{"formula": "CrNi₄", "sg": "I4/m", "xc": "DFT-LDA", "DOS near EF (about ±0.2 eV) [states/eV per atom]": 1.248}
{"formula": "Ta₃Ni₄", "sg": "I4/mmm", "case": "+2% uniaxial strain parallel to [100]", "xc": "DFT (PBEsol)", "DOS near EF (about ±0.2 eV) [states/eV per atom]": 0.524, "strain energy per atom [meV atom⁻¹]": 2.562, "applied uniaxial stress (σ > 0 for tension) [GPa]": 2.875}
{"formula": "LuNi₄Sn", "sg": "Cmmm", "xc": "HSE06 hybrid DFT", "DOS near EF (about ±0.2 eV) [states/eV per atom]": 0.481, "VRH shear modulus G [GPa]": 64.36, "polycrystalline Young's modulus (Hill) [GPa]": 168.0, "Poisson's ratio from the Hill-averaged bulk and shear moduli": 0.305, "longitudinal wave velocity of the polycrystalline aggregate [km/s]": 4.814, "polycrystalline transverse sound velocity [km/s]": 2.551}
{"formula": "Si₄C₃Ge", "sg": "P-43m", "case": "biaxially strained by -0.5% in the (001) plane", "xc": "BEEF-vdW", "DOS near EF (about ±0.2 eV) [states/eV per atom]": 0.140, "strain energy per atom [meV atom⁻¹]": 0.609, "average of the two in-plane principal stresses (tension taken as positive) [GPa]": -1.476}